Calculations on rhombohedral Bi2 Cr1 In1 O6 (R3) with r2SCAN+rVV10 yield a cell volume (hexagonal axes, 30 atoms) of 389.8 Å³.
Calculations on anti-Ruddlesden–Popper Ca4As2O (I4/mmm) with r2SCAN+rVV10 yield a cell volume of 312.6 Å³ and a number of formula units Z of 2.
With r2SCAN meta-GGA, we obtain for monoclinic Ge1 N2 O1 Si1 (Cc) a cell volume of 256.3 Å³ and a number of atoms in the cell of 20.
With PET-OMat-S (machine-learned potential), we obtain for Zn3Sb2 (P-1) a cell volume of 262.8 Å³, a number of atoms in the cell of 10 and a volume per atom of 26.28 Å³.
With r2SCAN meta-GGA, we obtain for trigonal Cs1 N1 O2 (P3_121) a cell volume of 240.7 Å³ and a number of formula units Z of 3.
With r2SCAN+D4, we obtain for monoclinic Bi1 I6 Li2 Y1 (P2_1/m) a cell volume (20 atoms) of 733.6 Å³.
With r2SCAN meta-GGA, we obtain for MgZr2Ta3C6 (P-3m1) a cell volume of 142.3 Å³ and a number of atoms in the cell of 12.
Calculations on monoclinic As6 La5 Y1 (C2/m) with PET-OMAD-S (machine-learned potential) yield a cell volume (24 atoms) of 676.7 Å³ and a volume per atom of 28.20 Å³.